| Formula | Symmetry | System | Theory | Longest distance from Se to its first shell of neighbours [Å] | Mean transverse strain [%] |
|---|---|---|---|---|---|
| ZrHf<sub>5</sub>Se<sub>8</sub> | No. 1 | -1% [001] uniaxial strain | r²SCAN | 2.929 | 0.342 |